Simulation summary

1. TcCoO$_4$Cl (P$\bar{1}$): r2SCAN+U+rVV10 formation energy from the elements -1.39 eV/atom
2. SnBS$_3$ (P2$_1$/c), free carriers (electrons): HSE06 + spin-orbit coupling Seebeck coefficient S at T = 900 K and doping concentration 1e+18 cm⁻³ -648 μV K⁻¹, Seebeck coefficient S at T = 900 K and doping concentration 1e+19 cm⁻³ -450 μV K⁻¹, Seebeck coefficient S at T = 900 K and doping concentration 1e+20 cm⁻³ -257 μV K⁻¹, Seebeck coefficient S at T = 900 K and doping concentration 1e+21 cm⁻³ -95 μV K⁻¹
3. sapphire (Al$_2$O$_3$), aluminum-site yttrium: r2SCAN with HSE06 band edges (+1/0) thermodynamic transition level above the valence band edge 1.20 eV, donor ionization energy (+1/0) 6.89 eV
4. ferroelectric orthorhombic HfO$_2$, hafnium-site nickel: HSE zero-phonon line for electron capture in charge state -1 4.81 eV, reorganisation energy λ for electron capture by a centre of charge -1 1.23 eV, mean energy of the phonons coupled to electron capture by a center of charge -1 68 meV, lower bound on the HR factor for electron capture at charge -1 18.1, classical nonradiative multiphonon (NMP) barrier for electron capture in charge state -1 2.59 eV, emission peak energy for radiative electron capture in charge state -1 3.57 eV
5. Ca2PbSnCl8 (P2/m): r2SCAN+rVV10 electron effective mass along the b axis 0.36 m₀, effective electron mass at 11° to the c direction 0.94 m₀, m$_e$* at 11° from the (100) plane normal 6.0 m₀
6. RbKZnSn (P21/m): r²SCAN V$_{zz}$ at the Sn nucleus -1.98 ×10²¹ V/m², quadrupole asymmetry parameter for tin 0.95
7. Cr$_3$TlSe$_5$ (C2/m): r²SCAN thallium 6s occupation number per atom 1.9, occupied Tl 6s band centre relative to the VBM -5.21 eV, thallium 6p occupation number per atom 0.9, chromium 3d occupation number per atom 4.7, occupied Cr 3d band centre relative to the VBM -2.36 eV, selenium 4p occupation number per atom 4.6
8. PtTa$_2$Se$_2$S$_4$ (C2/m): r2SCAN+rVV10 (remark: metallic, and in good metals electrons carry most of the heat) Pugh's ductility index (B/G) 1.91, v$_l$ 3.27 km s⁻¹, speed of sound (transverse waves) 1.82 km s⁻¹, average sound velocity 2.02 km s⁻¹, Debye temperature 221 K, minimum lattice thermal conductivity κ$_{min}$ 0.52 W m⁻¹ K⁻¹